First-principles data

Li3PS4 in I-42m | PET-OMat-S+D3(BJ) (machine-learned potential) | cell volume: 296.6 Å³ | number of atoms in the cell: 16
GaCo3Ti2 in P-3m1 | r2SCAN | unit cell volume: 151.0 Å³ | number of formula units Z: 2 | volume per atom: 12.58 Å³
Co2V in Immm | PBEsol | unit-cell volume (6 atoms): 65.29 Å³
Mg2Zn in R32 | PBE | conventional cell volume (hexagonal axes, Z = 6): 355.5 Å³
CsRb2Ir3Se6 in Cm | HSE06 | unit-cell volume: 588.9 Å³ | number of formula units Z: 2
IrSn2 in Fm-3m | MS2 | cell volume: 259.9 Å³ | number of formula units Z: 4
Zn2AuZr in P4/mmm | optB88-vdW | cell volume (4 atoms): 71.22 Å³ | volume per atom: 17.81 Å³
Ti3C2O in C2/m | r2SCAN | volume of the conventional unit cell: 240.4 Å³ | number of formula units Z: 4
Tl2PdBr6 in Fm-3m | r2SCAN | cell volume: 1093 Å³ | number of atoms in the cell: 36 | volume per atom: 30.35 Å³
La2Os4Be4I in I4/mmm | r2SCAN+rVV10 | conventional cell volume: 391.6 Å³ | number of formula units Z: 2
SbInS2Te in Imm2 | PET-OMat-S (machine-learned potential) | unit cell volume: 711.2 Å³ | number of atoms in the cell: 20 | volume per atom: 35.56 Å³
BiLi2RbCl6 in R-3 | vdW-DF-cx | cell volume (hexagonal axes, 30 atoms): 881.8 Å³
ZnIrMo in P4mm | PET-OMAD-S (machine-learned potential) | unit cell volume (Z = 2): 85.26 Å³
SnGe2SiO8 in Pm | MACE-MPA-0+D3(BJ) (machine-learned potential) | unit cell volume (12 atoms): 117.7 Å³
CoSbO6P in P-1 | r2SCAN+U+rVV10 | unit cell volume: 202.5 Å³ | number of atoms in the cell: 18 | volume per atom: 11.25 Å³
AuCs3Ge4 in Pmmn | r2SCAN | unit cell volume (16 atoms): 588.6 Å³
Mg2ZrTiO6 in Fm-3m | PBEsol | volume of the unit cell: 488.1 Å³ | number of formula units Z: 4
ZnCrSSe in Cm | MACE-MPA-0 (machine-learned potential) (remark: not the ground state; doubtful) | unit cell volume: 180.7 Å³ | number of formula units Z: 2 | volume per atom: 22.58 Å³
InAu2Zr2 in P42/mnm | SOGGA11 | cell volume V (20 atoms): 411.4 Å³
ScSr2SbO6 in C2/m | PBEsol | unit cell volume (20 atoms): 258.4 Å³
VCsCl3 in P63/mmc | PET-OMat-S (machine-learned potential) | unit-cell volume: 297.9 Å³ | number of atoms in the cell: 10 | volume per atom: 29.79 Å³
LiTaOF4 in P1 | r2SCAN | conventional cell volume: 185.2 Å³ | number of atoms in the cell: 14 | volume per atom: 13.23 Å³
MgZnS2 in P-4m2 | MACE-MPA-0+D3(BJ) (machine-learned potential) | unit cell volume: 167.1 Å³ | number of atoms in the cell: 8
Ga2Ba2O5 in Imma | r2SCAN | cell volume (Z = 4): 519.8 Å³ | volume per atom: 14.44 Å³
AgZr4Hf in P4/mmm | HSE06 | volume of the unit cell: 133.4 Å³ | number of formula units Z: 1
MoGaO4F in P4/nmm | PET-OMat-S (machine-learned potential) | volume of the conventional unit cell: 190.6 Å³ | number of formula units Z: 2 | volume per atom: 13.61 Å³
GaAgAu2Sc4 in R-3m | r2SCAN | unit cell volume (hexagonal axes): 465.0 Å³ | number of formula units Z: 3
SnBeAsP in Cc | HSE06 | unit cell volume (16 atoms): 333.6 Å³
HfCo4Ir in F-43m | r2SCAN | cell volume V: 305.8 Å³ | number of atoms in the cell: 24
PtRu5W2 in Amm2 | OFR2 | conventional cell volume (Z = 2): 225.3 Å³ | volume per atom: 14.08 Å³
Ta2AgCl12 in P-1 | HSE06+D3(BJ) | cell volume (15 atoms): 374.5 Å³ | volume per atom: 24.97 Å³
ZrSiC2 in P3m1 | PBEsol | unit cell volume (Z = 2): 105.3 Å³ | volume per atom: 13.16 Å³